Calculated properties

Q: What does PET-MAD-S 1.6 (machine-learned potential) give for ordered GaP0.5Sb0.5 (R3m)?
A: The cell volume (hexagonal axes) is 293.2 Å³ and the number of atoms in the cell is 12.

Task: estimate the DFT-HSE06 result for reidite (zirconium(IV) silicate).
Answer: cell volume 234.7 Å³ and number of formula units Z 4

Q: What does r²SCAN+U give for NiMnO3 (R3c)?
A: The cell volume (hexagonal axes, Z = 6) is 281.7 Å³ and the volume per atom is 9.390 Å³.

Q: What does DFT-HSE06 give for Au4Cu2Li3 (C2/m)?
A: The cell volume is 270.1 Å³, the number of atoms in the cell is 18 and the volume per atom is 15.01 Å³.

Task: estimate the DFT-HSE06 result for Sc4ZrAg (P4/mmm).
Answer: cell volume 140.8 Å³ and number of formula units Z 1

Q: What does r²SCAN, at 300 K with vibrations give for C15 Laves phase TaV2?
A: The cell volume is 360.5 Å³, the number of atoms in the cell is 24 and the volume per atom is 15.02 Å³.

Q: What does EAM (force field) give for Ni3Fe (P4/nmm)?
A: The cell volume (8 atoms) is 86.43 Å³ and the volume per atom is 10.80 Å³.

Q: What does DFT-PBEsol give for Sr2FeO3Cl (P4/nmm)?
A: The cell volume (14 atoms) is 215.0 Å³.